Computed values

compound; space group; method; Debye temperature from elastic constants [K]
Sr4SnGeO8; C2/m; GGA-PBEsol; 485.3
WRu3Al2; Cmmm; PET-MAD-S 1.6 (machine-learned potential); 455.1
AlIn2GaO4F4; Cm; HSE; 393.0
BaSnWO6; P312; GGA-PBEsol; 312.7